Calculated properties

We ran DFT-r2SCAN on Sr5Pd2Au2 [Cmce] and found that its calculated E_g (with SOC) is 0.00 eV.